Simulation summary

Cu6InGe in P-6m2, No. 187
functional: r²SCAN
ρλ product along the least favorable axis: 9.49 ×10⁻¹⁶ Ω m²

Tl3SbS3 in R3m, No. 160, Br_{S}
functional: DD-RSH-CAM
remark: further charges may be stable
(0/+1) thermodynamic transition level above the valence band edge: 1.62 eV
(0/+1) thermodynamic transition level below the conduction band edge: 0.36 eV

PuMgAsN in R-3m, No. 166
functional: r²SCAN
cohesive energy Ec: 4.25 eV/atom
ρ: 7.90 g/cm^3
SOC-corrected formation energy: -1.127 eV/atom

SrCaSi2 in Pmc2_1, No. 26
functional: r²SCAN
bulk modulus K: 51 GPa